With DFT (r2SCAN), we obtain for a (10-11)-oriented surface of skutterudite Co2Ge3S3 in R-3, rhombohedral (terminated by Ge2S2 over GeS2, from the bulk band edges) a surface electron affinity of 4.2 eV.